Simulation summary

Compound, Space group, System, Method, Mean Ag–neighbor distance (6 nearest neighbors) [angstrom]
Ag2Zn2FeHf, "Imm2, #44", periodic 1/1 multilayer, DFT (PBEsol), 2.572